Computed values

We ran DFT-r2SCAN on the calcium magnesium zinc fluoride CaMgZnF₆ (P3̄1c) and found that its per-axis rms displacement of Ca atoms from equilibrium at 0 K is 0.048 angstrom, its per-axis rms displacement of Mg atoms from equilibrium at 0 K is 0.052 angstrom, its per-axis rms displacement of Zn atoms from equilibrium at 0 K is 0.043 angstrom and its per-axis rms displacement of F atoms from equilibrium at 0 K is 0.063 angstrom.
When CdZnSeS (R3m) is calculated with DFT-r2SCAN, the per-axis rms displacement of Cd atoms from equilibrium at 0 K is 0.047 angstrom, the per-axis rms displacement of Zn atoms from equilibrium at 0 K is 0.050 angstrom, the per-axis rms displacement of Se atoms from equilibrium at 0 K is 0.045 angstrom and the per-axis rms displacement of S atoms from equilibrium at 0 K is 0.052 angstrom.
When the zinc manganese oxide ZnMn₂O₆ (P3̄1m) is calculated with r2SCAN+U, the per-axis rms displacement of Zn atoms from equilibrium at 0 K is 0.044 angstrom, the per-axis rms displacement of Mn atoms from equilibrium at 0 K is 0.039 angstrom and the per-axis rms displacement of O atoms from equilibrium at 0 K is 0.056 angstrom.
When the sodium strontium niobium oxide NaSr₃NbO₆ (R3̄c) is calculated with DFT-r2SCAN, the per-axis rms displacement of Na atoms from equilibrium at 0 K is 0.061 angstrom, the per-axis rms displacement of Sr atoms from equilibrium at 0 K is 0.039 angstrom, the per-axis rms displacement of Nb atoms from equilibrium at 0 K is 0.032 angstrom and the per-axis rms displacement of O atoms from equilibrium at 0 K is 0.059 angstrom.